Calculated properties

formula  symmetry  method  result
BaCsSbBr6  P312, No. 149  MS-PBEl  unit cell volume (9 atoms) 453.3 Å³; volume per atom 50.36 Å³
Ca2LaInSi  I4mm  PET-MAD-S 1.6 (machine-learned potential)  volume of the conventional unit cell 288.0 Å³; number of atoms in the cell 10; volume per atom 28.80 Å³
BeCuF4  P21/c, No. 14  r2SCAN+U+rVV10  conventional cell volume (Z = 4) 265.7 Å³; volume per atom 11.07 Å³
Pt2Fe5Ru  Cmmm, No. 65  MACE-MPA-0 (machine-learned potential)  unit cell volume (Z = 2) 212.5 Å³
VNbTaHfC4  R3m, No. 160  SevenNet-0 (machine-learned potential)  unit cell volume (hexagonal axes) 265.3 Å³; number of formula units Z 3
Os3Nb  Pm-3m, No. 221  TM  cell volume V (Z = 1) 58.98 Å³
Po3Bi2  R-3m, No. 166  PET-MAD-S 1.6+D3(BJ) (machine-learned potential)  unit cell volume (hexagonal axes) 537.8 Å³; number of atoms in the cell 15; volume per atom 35.86 Å³
IrFeBr6  P-31c, No. 163  r2SCAN+U+rVV10  cell volume V 425.1 Å³; number of atoms in the cell 16
CGe5Si2  Pmm2, No. 25  HSE06  cell volume V 150.6 Å³; number of atoms in the cell 8
InTi3  Pm-3n, No. 223  PBEsol  unit cell volume 139.0 Å³; number of formula units Z 2; volume per atom 17.37 Å³
bromine mononitrate  P212121, No. 19  r2SCAN+rVV10  cell volume (Z = 4) 305.2 Å³; volume per atom 15.26 Å³
Li  Im-3m  PET-MAD-S 1.6 (machine-learned potential)  unit cell volume (2 atoms) 42.73 Å³
Cs2CdI3Br  Immm  r2SCAN+rVV10  unit-cell volume 615.7 Å³; number of formula units Z 2
RhRu  R-3m, No. 166  PBE  unit cell volume (hexagonal axes, 6 atoms) 83.66 Å³; volume per atom 13.94 Å³
Pt3S4Se2  P-3m1, No. 164  PBE+D3(BJ)  unit cell volume (Z = 1) 162.3 Å³
Cr3Al2CoS8  R3m, No. 160  r2SCAN  unit cell volume (hexagonal axes) 737.1 Å³; number of formula units Z 3
Zn4WTi  P4/mmm, No. 123  OFR2  volume of the conventional unit cell 85.68 Å³; number of atoms in the cell 6
HgBe2STe2  P3m1  PET-OMat-S (machine-learned potential)  volume of the conventional unit cell (6 atoms) 142.3 Å³
forsterite (dimagnesium silicate)  Pnma, No. 62  PET-OMat-S (machine-learned potential)  unit cell volume (28 atoms) 299.5 Å³; volume per atom 10.70 Å³
ordered Cd0.25Hg0.75S  I-42m, No. 121  SOGGA  volume of the unit cell 400.2 Å³; number of atoms in the cell 16; volume per atom 25.01 Å³
ordered In0.5Ga0.5P0.5Sb0.5  R3m, No. 160  PBE  unit cell volume (hexagonal axes) 340.9 Å³; number of atoms in the cell 12
Au5Ag2Mg  I4/mmm, No. 139  r2SCAN  volume of the unit cell 276.8 Å³; number of formula units Z 2
Li2IBr  P4/mmm, No. 123  LDA  cell volume 87.11 Å³; number of formula units Z 1
Ga2Al4IrCe  P4/mmm, No. 123  vdW-DF2  conventional cell volume (Z = 1) 158.3 Å³